{"compound": "Mo₃Pd", "space_group": "Pm-3n, cubic", "method": "DFT-r2SCAN", "volume of the unit cell [Å³]": 122.9, "number of atoms in the cell": 8, "volume per atom [Å³]": 15.37}
{"compound": "(C6H4O2)(Cl2)", "space_group": "P-1", "method": "r2SCAN+D4", "cell volume V [Å³]": 198.1, "number of formula units Z": 1}
{"compound": "Cu₂HgIn₂Se₅", "space_group": "Cm, monoclinic", "method": "r2SCAN+SOC", "unit cell volume [Å³]": 509.1, "number of formula units Z": 2, "volume per atom [Å³]": 25.46}
{"compound": "PdNS₂F₆", "space_group": "Cmmm, orthorhombic", "method": "rev-vdW-DF2", "volume of the unit cell (20 atoms) [Å³]": 292.6}
{"compound": "SrZrTeO₆", "space_group": "P312, trigonal", "method": "r2SCAN+rVV10", "unit cell volume (9 atoms) [Å³]": 132.0}
{"compound": "TaNb", "space_group": "Cmmm, orthorhombic", "method": "MACE-MPA-0 (machine-learned potential)", "unit cell volume [Å³]": 73.28, "number of formula units Z": 2}
{"compound": "YZrNi₂", "space_group": "Pmn2₁, orthorhombic", "method": "DFT-r2SCAN", "conventional cell volume [Å³]": 145.5, "number of formula units Z": 2}
{"compound": "sulvanite-type Cu₃NbTe₄", "method": "MACE-MPA-0+D3(BJ) (machine-learned potential)", "conventional cell volume [Å³]": 201.6, "number of formula units Z": 1}
{"compound": "Fe3RhSi4", "space_group": "R3", "method": "DFT-r2SCAN", "volume of the unit cell (hexagonal axes) [Å³]": 275.8, "number of atoms in the cell": 24, "volume per atom [Å³]": 11.49}
{"compound": "V₂InC", "space_group": "P6₃/mmc, hexagonal", "method": "PET-MAD-S 1.6 (machine-learned potential)", "volume of the unit cell [Å³]": 106.7, "number of atoms in the cell": 8}
{"compound": "Ti₃Si₅C₈", "space_group": "P3m1, trigonal", "method": "DFT-PBEsol", "unit-cell volume [Å³]": 180.5, "number of atoms in the cell": 16, "volume per atom [Å³]": 11.28}
{"compound": "Ge8SiC7", "space_group": "P3m1", "method": "DFT (LDA)", "unit cell volume [Å³]": 205.9, "number of atoms in the cell": 16}
{"compound": "CaTh₂Ti₂N₆", "space_group": "I4/mmm, tetragonal", "method": "DFT-r2SCAN", "volume of the unit cell (Z = 2) [Å³]": 305.8}
{"compound": "RuCuAl₂", "space_group": "R3m, rhombohedral", "method": "PET-OMat-S (machine-learned potential)", "cell volume V (hexagonal axes) [Å³]": 169.3, "number of formula units Z": 3}
{"compound": "Ga4N3F3", "space_group": "Cm", "method": "DFT-r2SCAN", "unit cell volume [Å³]": 223.0, "number of formula units Z": 2}
{"compound": "Mo₄CrMn₃", "space_group": "P4/mmm, tetragonal", "method": "MACE-MPA-0 (machine-learned potential)", "volume of the conventional unit cell [Å³]": 107.1, "number of formula units Z": 1}
{"compound": "Hf2Sb", "space_group": "Pnnm", "method": "DFT-r2SCAN", "conventional cell volume (36 atoms) [Å³]": 805.3}
{"compound": "SiGeO₄", "space_group": "P1, triclinic", "method": "MACE-MPA-0 (machine-learned potential)", "volume of the conventional unit cell [Å³]": 225.3, "number of formula units Z": 2, "volume per atom [Å³]": 18.78}
{"compound": "BeHgGe₂P₄", "space_group": "C2, monoclinic", "method": "PET-MAD-S 1.6 (machine-learned potential)", "cell volume V [Å³]": 318.4, "number of atoms in the cell": 16, "volume per atom [Å³]": 19.90}
{"compound": "Ca3SiO", "space_group": "Pnma", "method": "SOGGA", "volume of the conventional unit cell (20 atoms) [Å³]": 404.4, "volume per atom [Å³]": 20.22}
{"compound": "zinc-blende Si₀.₅Ge₀.₅", "method": "SCAN", "unit cell volume [Å³]": 170.6, "number of atoms in the cell": 8}
{"compound": "Cs₃ScICl₅", "space_group": "C2/c, monoclinic", "method": "r2SCAN+rVV10", "unit-cell volume [Å³]": 2800, "number of atoms in the cell": 80}
{"compound": "tetragonal ZrO₂", "method": "PET-MAD-S 1.6 (machine-learned potential)", "volume of the unit cell (Z = 2) [Å³]": 67.85}
{"compound": "Pd₃Tl₂Se₂", "space_group": "R-3m, rhombohedral", "method": "DFT-r2SCAN", "unit-cell volume (hexagonal axes, 21 atoms) [Å³]": 446.7}
{"compound": "Pd₅Hg", "space_group": "P4/mmm, tetragonal", "method": "DFT-r2SCAN", "volume of the conventional unit cell (6 atoms) [Å³]": 95.30, "volume per atom [Å³]": 15.88}
{"compound": "CdInBr3", "space_group": "Pnma", "method": "r2SCAN+rVV10", "conventional cell volume (Z = 4) [Å³]": 589.0}
{"compound": "Nb", "space_group": "Pm-3n, cubic", "method": "DFT-r2SCAN", "unit-cell volume (8 atoms) [Å³]": 148.0}
{"compound": "Al₄PSbAs₂", "space_group": "Pm, monoclinic", "method": "PBE+D3(BJ)", "cell volume V [Å³]": 188.9, "number of formula units Z": 1}
{"compound": "IrCo", "space_group": "Fddd", "method": "PET-OMat-S (machine-learned potential)", "cell volume [Å³]": 201.0, "number of formula units Z": 8}
{"compound": "C₁₁H₂₀P₂O₃", "space_group": "P1, triclinic", "method": "rVV10", "volume of the unit cell (36 atoms) [Å³]": 342.2, "volume per atom [Å³]": 9.505}
{"compound": "Be₃ZnO₄", "space_group": "I-42m, tetragonal", "method": "PET-MAD-S 1.6 (machine-learned potential)", "conventional cell volume [Å³]": 126.8, "number of formula units Z": 2}
{"compound": "SiC₂N₄", "space_group": "Pn-3m, cubic", "method": "BLYP", "cell volume (14 atoms) [Å³]": 300.4}